HSE06+D3 gives a sheet of HfSeH2 [R-3m] (2 layers) a cleaving energy of 0.3 J/m^2.
r2SCAN+D3(BJ) predicts that a 2D form of TaMoS<sub>4</sub> [Pc] (2 monolayers) has a cleaving energy of 0.5 J/m^2.
r2SCAN+D3(BJ) gives a free-standing 2D crystal of Hf1 S6 Ti1 Zr1 [Cm, #8] (2 layers) a cleaving energy of 0.4 J/m^2.
r2SCAN+D3(BJ) predicts that a 2D form of Zr<sub>2</sub>Sn<sub>3</sub>S<sub>7</sub>Se<sub>3</sub> [Cm] (2 monolayers) has a cleaving energy of 0.3 J/m^2.
r2SCAN+rVV10 gives a sheet of Mo2Se3Te [Pm] (1 layer) a cleaving energy of 0.3 J/m^2.
rVV10 gives a 2D form of boron monoselenide [Fmm2] (1-layer slab) a cleaving energy of 0.3 J/m^2.
r2SCAN+D3(BJ) gives a sheet of Cu2MoCl6 [R-3] (1 layer) a cleaving energy of 0.3 J/m^2.
rVV10 predicts that a sheet of VSnPt2Se8 [C2/m] (1 layer) has a cleaving energy of 0.5 J/m^2.
rVV10 gives a 2D form of ZrSnS<sub>2</sub>Te<sub>2</sub> [Pm] (5 monolayers) (remark: doubtful) a cleaving energy of 0.4 J/m^2.
r2SCAN+D3(BJ) predicts that a sheet of HgTeSe2 [C2/m] (2 layers) has a cleaving energy of 0.5 J/m^2.
optB88-vdW predicts that a 2D form of Sn<sub>2</sub>PtSe<sub>6</sub> [P-31m] (1-layer slab) has a cleaving energy of 0.3 J/m^2.
rVV10 predicts that a 2D form of Ag<sub>2</sub>BrCl<sub>3</sub> [Pm] (5 monolayers) has a cleaving energy of 0.4 J/m^2.